Q: What does r2SCAN+rVV10 give for RbErZnTe3 (space group Cmcm)?
A: The Pugh's ratio B/G is 1.68, the longitudinal sound velocity is 2.72 km/s, the shear sound velocity is 1.57 km/s, the Debye sound velocity v_D is 1.74 km/s, the T_D is 161 K and the lower limit of lattice thermal conductivity is 0.31 W/(m K).

Task: estimate the r²SCAN result for Cd3LiCsO4 (space group Cm, No. 8).
Answer: m_h* (12° from a*) 2.3 m_e, effective hole mass parallel to b 2.6 m_e and valence-band hole effective mass at an angle of 12° to c 4.1 m_e

Q: What does r2SCAN+U give for Mn4Li8O11 (space group P1, No. 1)?
A: The E_hull is 13 meV per atom and the crystal density is 3.72 g cm⁻³.

Task: estimate the r2SCAN+rVV10 result for Ca2SrSe3 (space group P-3m1, No. 164) (for T = 600 K).
Answer: percentage ratio of third-order to harmonic forces under classical thermal sampling 26, four-phonon share of heat-carrying phonon scattering in per cent 20 and tunnelling contribution as a percentage of thermal conductivity 5

Task: estimate the GGA-PBEsol result for AlZr4SiN2 (space group P-6m2, No. 187) (remark: without LO-TO splitting).
Answer: highest Γ-point phonon frequency 533 cm^-1

Task: estimate the HSE result for LaIBrF (space group R3m, No. 160).
Answer: theoretical single-layer band gap 4.05 eV

Task: estimate the r²SCAN result for Sc12Ni5Ga (space group Immm).
Answer: zz component of the Ga electric-field-gradient tensor in its principal axis system 3.39 ×10²¹ V/m², (V_xx − V_yy)/V_zz at the Ga site 0.66, absolute value of the nuclear quadrupole coupling constant of gallium 14.0 MHz and highest nuclear quadrupole resonance frequency of gallium 7.51 MHz

Q: What does r²SCAN give for NbHfB4 (space group Immm, No. 71)?
A: The density of states at the Fermi level with spin-orbit coupling is 0.23 per eV per atom and the cohesive energy per atom with spin-orbit coupling (SOC) is 7.10 eV/atom.

Task: estimate the r²SCAN result for ThCr2Si2-type Zn2BaAs2.
Answer: real part of the dielectric constant at a wavelength of 633 nm 17 and absorptive part ε_2 of the complex permittivity for 633 nm light 2.0

Q: What does r2SCAN+SOC give for hole transport in InY3O6 (space group Cmc21, No. 36)?
A: The S at carrier concentration 1e+18 cm⁻³ and T = 900 K is 830 μV/K, the S at carrier concentration 1e+19 cm⁻³ and T = 900 K is 631 μV/K, the S at carrier concentration 1e+20 cm⁻³ and T = 900 K is 433 μV/K and the S at carrier concentration 1e+21 cm⁻³ and T = 900 K is 236 μV/K.

Task: estimate the r²SCAN result for TiRhSn (space group Cm) (remark: signs depend on the cell's orientation).
Answer: Pockels coefficient r11 1.02 pm/V, Pockels coefficient r53 0.42 pm/V, Pockels coefficient r62 0.32 pm/V and Pockels coefficient r13 -0.07 pm/V

Task: estimate the r²SCAN result for VSm7O4Se8 (space group Pbam, No. 55) (remark: 4f levels left out).
Answer: E_hull 0.0 meV per atom, crystal density 6.77 g cm⁻³ and total magnetic moment μ_tot excluding 4f electrons 2 μB per formula unit